Simulation summary

Ti5PtSb2 (I4/mcm) / r2SCAN / volume magnetization μ_0M: 0.15 T / degree of spin polarisation at the Fermi energy: -14 %
IrRh3Cu3 (P6_3/m, no. 176), neutral vacant Rh site, 28-atom supercell / r2SCAN / avg. 1NN radial relaxation around the defect (+ outward, − inward): -0.040 angstrom / displacement d_max of the most displaced host atom: 0.094 angstrom
Cu2CdSnSeS3 (Cm, no. 8) / r2SCAN / theoretical density: 5.04 g/cc / energy relative to the most stable decomposition products: 18 meV atom⁻¹ / cohesion energy: 3.43 eV/atom
Ti2PdCu (P4/mmm, no. 123), at the lattice parameters of Sc2PdCu / r2SCAN / average nearest-neighbor distance: 2.810 angstrom / mean distance between the titanium site and the 8 closest atoms: 2.829 angstrom
GaTeF (Pnnm, no. 58) / r2SCAN+rVV10 shifted to the HSE06 gap / threshold energy for direct absorption of 1 per micrometer: 3.11 eV / calculated onset energy in excess of the band gap E_g: 0.17 eV / threshold energy for direct absorption of 10 per micrometer: 3.66 eV / 589 nm absorption coefficient due to k-conserving transitions: 0.00 per μm / limiting efficiency of a 0.5-micrometre-thick solar cell based on the direct absorption spectrum: 3.2 %
TiNiGe2 (P4/nmm, no. 129) / r2SCAN / ħω_p: 3.81 eV / Fermi-surface rms average of v_F: 3.54 ×10⁵ m/s / ρ·λ: 13.2 ×10⁻¹⁶ Ω m² / minimum unscreened plasma frequency: 3.28 eV / maximum plasma frequency: 4.05 eV / figure of merit ρλ along the optimal transport axis: 11.6 ×10⁻¹⁶ Ω m²
Sr2IrN2 (I4/mmm, no. 139) / r2SCAN (remark: metallic, and in good metals electrons carry most of the heat) / B/G ratio: 1.77 / longitudinal acoustic velocity: 4.42 km s⁻¹ / transverse sound velocity: 2.51 km s⁻¹ / average elastic wave velocity v_m: 2.79 km s⁻¹ / Debye temperature: 310 K / glass limit of κ_lat: 0.73 W m-1 K-1
Rh3Ir2Zn (P4/mmm) / r2SCAN / CIELAB lightness: 90 / CIELAB a*: -2 / CIE 1976 b* coordinate: 3 / colour coordinate C* (CIELAB): 4
LaOs2B2 (Fddd, no. 70), (101) surface / r2SCAN / vacuum work function: 3.76 eV
ScAl2CON (R-3m, no. 166) / HSE06 + SOC / intrinsic S_aa(600 K): -54 μV/K / intrinsic S_aa(900 K): -8 μV/K
Ti2PtN (R-3m, no. 166), at the lattice parameters of Ti2RhN / r2SCAN / ρλ product along [001]: 48.98 10⁻¹⁶ Ω m²
Tl3Ce2NpS6 (C2/m, no. 12) / r2SCAN+rVV10 / average Bader volume of Tl: 30.8 Å³ / average Bader volume of Ce: 20.5 Å³ / average Bader volume of Np: 21.1 Å³ / average Bader volume of S: 29.8 Å³
CrFe2Ir9 (P4/mmm, no. 123) / r2SCAN / principal EFG component V_zz at the Cr site: -0.71 ×10²¹ V/m² / EFG asymmetry (Cr): 0.00 / Cr NQCC (absolute value): 2.57 MHz / highest-frequency Cr NQR line: 1.28 MHz / EFG asymmetry (Fe): 0.00
Ta5Nb2C7 (R-3m, no. 166) / MACE-MPA-0 (machine-learned potential) / formation energy per atom: -0.61 eV/atom
Ti3VN4 (Pm-3m, no. 221) / r2SCAN / phonon cutoff frequency: 618 cm-1 / mean vibrational frequency: 394 cm-1 / Debye temperature from the mean phonon frequency: 756 K / widest gap in the phonon density of states: 155 cm-1 / zero-point vibrational energy (ZPVE): 73.3 meV atom⁻¹ / specific heat at constant volume at 298 K: 0.584 J/g·K
orthorhombic perovskite strontium zirconium trioxide (Pnma, no. 62) / r2SCAN / electron Fröhlich coupling constant α: 2.54 / large electron polaron binding energy: 194.3 meV / high-frequency relative permittivity used in polaron modelling: 4.25 / ε_static (polaron model input): 35.7 / average LO phonon energy: 74 meV
KGe2N3 (Cmc2_1, no. 36) / r2SCAN / number of electrons in occupied 3p states per K atom: 6.0 / normalized first moment of the occupied K 3p projected density of states about the VBM: -12.59 eV / number of electrons in occupied 4s states per Ge atom: 0.8 / normalized first moment of the occupied Ge 4s projected density of states about the VBM: -10.36 eV / number of electrons in occupied 4p states per Ge atom: 1.3 / normalized first moment of the occupied Ge 4p projected density of states about the VBM: -4.63 eV
Fr2NaYbF6 (Fm-3m, no. 225) / r2SCAN / number of electrons in occupied 5d states per Yb atom: 1.1 / normalized first moment of the occupied Yb 5d projected density of states about the VBM: -3.70 eV / number of electrons in occupied 4f states per Yb atom: 13 / normalized first moment of the occupied Yb 4f projected density of states about the VBM: -1.09 eV / number of electrons in occupied 2p states per F atom: 5.7 / normalized first moment of the occupied F 2p projected density of states about the VBM: -2.63 eV
HfZr2Ni3PdAs4 (Pm) / HSE06 + SOC / σ/τ (undoped, 300 K): 29 ×10¹⁸ per Ω m s / σ/τ (undoped, 600 K): 31 ×10¹⁸ per Ω m s / σ/τ (undoped, 900 K): 33 ×10¹⁸ per Ω m s
Sr6TeSe5 (C2/m, no. 12), electron transport / HSE06 + SOC / S (900 K, doping 1e+18 cm⁻³): -625 μV/K / S (900 K, doping 1e+19 cm⁻³): -428 μV/K / S (900 K, doping 1e+20 cm⁻³): -234 μV/K / S (900 K, doping 1e+21 cm⁻³): -77 μV/K
Y2Co2CPb2 (C2/m, no. 12) / PET-OMat-S (machine-learned potential) / V/N: 19.7 Å^3/atom
Mg2CdZnO4 (Pmn21), bands: hse06, direction: fastest, kelvin: 300, field: 300, length: 50, mass: 0.278, screening: 0.1357 / ensemble Monte Carlo (on r2SCAN's valleys corrected by HSE06, with an input set by hand) (remark: with an input chosen by hand) / electron peak velocity v_peak: 2.40 10⁷ cm/s / electric field to reach 90% of the maximum electron drift velocity: 290 kV/cm / electron drift velocity at 300 kV/cm: 2.22 10⁷ cm/s / average carrier energy for electrons under a 300 kV/cm applied field: 0.278 eV / average electron transit velocity for the first 50 nm traveled in a 300 kV/cm field: 2.10 10⁷ cm/s / longitudinal electron mobility (∥ E, Monte Carlo): 320 cm2/V·s
lanthanum mononitride (LaN) (P6_3/mmc, no. 194) / optB88-vdW / density of states within about 0.2 eV of the Fermi energy: 0.068 states/eV per atom / energy relative to wurtzite: 197.5 meV atom⁻¹
amorphous B69Ca31 oxide / r2SCAN+rVV10 (remark: a learned potential made the glass) / constant-volume specific heat (harmonic approximation, 500 K): 1.07 J/g·K / constant-volume specific heat (harmonic approximation, 600 K): 1.15 J/g·K